- LiLaAg$_2$P$_2$ (P-3m1): HSE06 calculated smallest direct gap 1.38 eV, mass density 6.24 g/cm3, E$_{compound}$ − E$_{competing}$ phases -19 meV per atom
- ordered Sc$_{0.75}$In$_{0.25}$N (Pm-3m): HSE06 calculated smallest direct gap 1.80 eV
- Na4MnH6 (Im-3m): r2SCAN calculated smallest direct gap 0.96 eV
- cubic Ag$_2$O: HSE06 calculated smallest direct gap 1.11 eV, mass density 7.00 g/cm3, E$_{compound}$ − E$_{competing}$ phases -60 meV per atom [measured: band gap 1.2 eV, density 7.22 g/cm³ (cubic, 298 K)]